Calculated properties

Q: What does r2SCAN give for Zr6Sb2N (No. 12)?
A: The energy above hull is 43 meV/atom, the cohesive energy is 5.80 eV/atom, the states at Fermi level is 0.53 per eV per atom, the unenhanced Sommerfeld coefficient is 11.34 mJ/(mol K²), the density is 7.29 g/cm³ and the formation energy with spin-orbit coupling is -0.914 eV/atom.

Q: What does r2SCAN, quasi-harmonic to first order, at constant pressure, with the electrons' part, if any give for MgSc2O4 (Fd-3m)?
A: The heat capacity at constant pressure at 300 K by r2SCAN is 133.0 J/(mol K).

Task: estimate the r2SCAN result for Rb7N12Cl (No. 148).
Answer: cohesive energy 3.56 eV/atom, states at Fermi level 0.32 per eV per atom, unenhanced Sommerfeld coefficient 15.2 mJ/(mol K²) and density 3.23 g/cm³

Task: estimate the r2SCAN result for BiO2 (R3m).
Answer: energy above hull 124 meV/atom, cohesive energy 3.63 eV/atom, states at Fermi level 0.15 per eV per atom, unenhanced Sommerfeld coefficient 0.42 ×10⁻⁴ k_B/K per atom, density 9.52 g/cm³ and formation energy with spin-orbit coupling -0.811 eV/atom